Computed values

compound	space group	system	theory	remark	result
LiScC2N4	P2/m	-	r²SCAN+rVV10	-	total magnetic moment per atom 0.0 μ_B/atom
KCuThSe3 (potassium copper thorium selenide)	Cmcm	-	HSE	-	calculated minimum vertical gap between the valence and conduction bands 2.56 eV
WLaO4Br	P-1	start: HSE06	derived from G0W0@HSE06	-	band gap increase from HSE06 to G0W0 1.55 eV
Li4ScCoSn2 intermetallic	R3m	-	r²SCAN	-	elastic shear modulus 38 GPa; Young's modulus 89 GPa
vacancy-ordered double perovskite PtCs2I6	-	Fe_Pt, site fraction 1/4	r²SCAN	-	a-axis length 11.54 angstrom; average distance from the dopant site to its 6 nearest neighbors 2.791 angstrom; volumetric strain based on volume per atom -0.815 %
WSSe	-	nanosheet, two monolayers stacked with a 180° twist, sulfur over hollow sites	r²SCAN+rVV10	-	calculated minimum direct band gap 1.315 eV
Be(BF4)F	Cc	gap: HSE06, wavelength: 150, thickness: 500	r²SCAN+rVV10 with independent particles and HSE06's gap, where absorption reaches 1 per μm	0.53 eV above the gap	photon energy at which the absorption coefficient reaches 1 μm⁻¹ 11.36 eV
InGa2As3 (indium gallium arsenide)	I-4m2	-	GGA-PBEsol	-	a-axis length 4.102 angstrom; c-axis length 17.46 angstrom; density 5.417 g/cm^3; average nearest-neighbor distance 2.491 angstrom